First-principles data

Fe2As2O7 in C2, #5 by r2SCAN+U => net magnetic moment 0.00 μB/formula unit
SrPb3 in R-3m, #166 by DFT (r2SCAN) => total magnetic moment per formula unit 0.00 μB
Cu2Ni3Pd2 in Cm, #8 by DFT (PBEsol) (remark: another spin order may be lower) => magnetic moment 2.01 μB per formula unit
CdVO3 in P4mm, #99 by DFT (PBE) (remark: another spin order may be lower) => magnetic moment per formula unit 0.73 μB
BaScPt2 in P21/m, #11 by DFT (r2SCAN) => magnetic moment 0.00 μB per formula unit
BiTeBr in Pnma, #62 by r2SCAN+rVV10 => total spin moment 0.00 μB per formula unit
Nowotny–Juza LiZnAs by DFT (r2SCAN) => net moment per formula unit 0.00 μB
TaNbCo4 in P-3m1, #164 by hybrid DFT (HSE06) (remark: another spin order may be lower) => total spin moment per formula unit 9.57 μB
CeMoO4Cl in Pc, #7 by hybrid DFT (HSE06) (remark: in its own antiferromagnetic order) => magnetic moment 0.00 μB per formula unit
MgTiNb in Cmme, #67 by DFT (r2SCAN) => magnetic moment 0.00 μB per formula unit
Nb2F9 in P1, #1 by DFT (r2SCAN) (remark: the magnetic order is undecided) => net moment per formula unit 1.00 μB
NiCoScF7 in C2221, #20 by r2SCAN+U => net magnetic moment 0.00 μB per formula unit
Ca2La3Pb3I in P63/mcm, #193 by DFT (PBE) => net magnetic moment 0.00 μB/formula unit
Ta4SiTe4 in Ibam by DFT (r2SCAN) => total magnetic moment 0.00 μB per formula unit
PaSb in R-3m, #166 by r2SCAN+rVV10 => total spin moment 0.00 μB/formula unit
NaUTaO6 in Pnma, #62 by r2SCANh => net magnetic moment 0.00 μB/formula unit
FeCoGe4 in I4/mcm, #140 by DFT (r2SCAN) => net magnetic moment per formula unit 0.00 μB
Tb3CoO6 in Cmc21, #36 by DFT (r2SCAN) (remark: 4f moments left out) => total spin moment 4.0 μB per formula unit
CrO2 in C2/m, #12 by r2SCAN+U => net magnetic moment 2.00 μB/formula unit
MgSnF6 in Fm-3m, #225 by r2SCAN+rVV10 => net moment 0.00 μB/formula unit
NaFe6P4 in P-6m2, #187 by DFT (r2SCAN) (remark: the magnetic order is undecided) => total magnetic moment 0.07 μB per formula unit
Ca4In2Mn2O11 in P4/mmm by DFT (PBE) (remark: not the ground state) => total magnetic moment per formula unit 6.00 μB
Li2FeCuO4 in I-4m2, #119 by DFT (PBE) (remark: other calculations of this phase find no net moment) => net magnetic moment 3.91 μB per formula unit
HfTiZr2Co2Si4 in C222 by DFT-LDA (remark: another spin order may be lower) => net moment 1.50 μB/formula unit
PrCoB4 in I4/mmm by DFT (r2SCAN) (remark: 4f moments left out; the magnetic order is undecided) => net magnetic moment 0.47 μB per formula unit
TaVCN in P4/mmm, #123 by DFT (PBEsol) => total magnetic moment 0.41 μB/formula unit
In4AsSe3 in Pm-3m, #221 by DFT (r2SCAN) => magnetic moment 0.00 μB/formula unit
TcAg2Zn in P2/m by DFT (r2SCAN) => net moment 0.00 μB per formula unit
NbRuAs in P-62m, #189 by DFT (r2SCAN) => net moment 0.46 μB per formula unit
MgAl2H8 in P2 by vdW-DF-cx => total magnetic moment per formula unit 0.00 μB
Hf3N in R-3m, #166 by DFT (r2SCAN) => magnetic moment 0.00 μB per formula unit
VCr2C2H in P-3m1, #164 by DFT (r2SCAN) => magnetic moment 0.00 μB/formula unit